crystal & space group & method & remark & result \\
\hline
MnS3 (manganese sulfide) & Pnma, No. 62 & GGA-PBE & - & volume of the unit cell (Z = 4) 260.3 Å³ \\
HeSiO2 & I-42d, No. 122 & PBE0 & - & volume of the unit cell 201.8 Å³; number of atoms in the cell 16 \\
Sc4CSeS2 & Cmmm & PET-MAD-S 1.6 (machine-learned potential) & - & volume of the unit cell (Z = 2) 273.7 Å³ \\
body-centered tetragonal indium & - & PET-OMAD-S (machine-learned potential) & doubtful & volume of the unit cell (2 atoms) 51.19 Å³; volume per atom 25.59 Å³ \\
Nb3Se7 (niobium selenide) & P6_3/m, No. 176 & vdW-DF-cx & - & volume of the unit cell 855.2 Å³; number of atoms in the cell 40 \\
Ti6P (titanium phosphide) & P-31m, No. 162 & MS0 & - & volume of the unit cell 124.4 Å³; number of atoms in the cell 7 \\
MgTi2O4 (magnesium titanium oxide) & Fd-3m, No. 227 & r²SCAN & - & volume of the unit cell 609.8 Å³; number of formula units Z 8 \\
Nb2W5 intermetallic & R-3m, No. 166 & GGA-PBEsol & - & volume of the unit cell (hexagonal axes, 21 atoms) 338.8 Å³ \\
CoNiSi4 (cobalt nickel silicide) & R-3m, No. 166 & PET-OMat-S (machine-learned potential) & - & volume of the unit cell (hexagonal axes, Z = 3) 233.2 Å³ \\
NaZr2N3 (sodium zirconium nitride) & P6_3/mmc, No. 194 & r²SCAN & - & volume of the unit cell (12 atoms) 156.0 Å³ \\
LiNbO2 & P63/mmc & DFT-LDA & - & volume of the unit cell (8 atoms) 73.66 Å³; volume per atom 9.207 Å³ \\
Zr3WRu2Si3 (zirconium tungsten ruthenium silicide) & Amm2, No. 38 & GGA-PBE & - & volume of the unit cell (18 atoms) 292.8 Å³ \\
Ti5Ni3 intermetallic & Im-3m, No. 229 & PET-OMat-S (machine-learned potential) & - & volume of the unit cell 226.5 Å³; number of formula units Z 2 \\
Y9Zr4Rh4Sb13 & Imm2 & GGA-PBEsol & - & volume of the unit cell (Z = 2) 1528 Å³ \\
Rb3CuO3 (rubidium copper oxide) & P-1, No. 2 & r²SCAN & - & volume of the unit cell (14 atoms) 270.8 Å³ \\
Au2Ga2Se3Te & C2, No. 5 & r²SCAN & - & volume of the unit cell 412.0 Å³; number of formula units Z 2 \\
PtSeS & P2/m, No. 10 & rVV10 & - & volume of the unit cell (12 atoms) 255.7 Å³; volume per atom 21.31 Å³ \\
Ba3LaBi2 intermetallic & Immm, No. 71 & GGA-PBE & - & volume of the unit cell 514.1 Å³; number of formula units Z 2 \\
YAg2 intermetallic & I4/mmm, No. 139 & HSE & - & volume of the unit cell (Z = 2) 129.7 Å³; volume per atom 21.61 Å³ \\
Cs6OTe2 & P-3m1, No. 164 & GGA-PBEsol & - & volume of the unit cell (9 atoms) 368.6 Å³ \\
ilmenite (iron(II) titanate) & - & r2SCAN+rVV10 & - & volume of the unit cell (hexagonal axes, Z = 6) 305.4 Å³ \\
ordered In0.75Ga0.25Se & I-42m, No. 121 & GGA-PBEsol & - & volume of the unit cell (16 atoms) 408.8 Å³ \\
half-Heusler ErPtBi & - & r²SCAN & - & volume of the unit cell (12 atoms) 294.4 Å³ \\
MgZn2Al2Ge2 & P-3m1 & GGA-PBEsol & - & volume of the unit cell 131.6 Å³; number of atoms in the cell 7; volume per atom 18.80 Å³ \\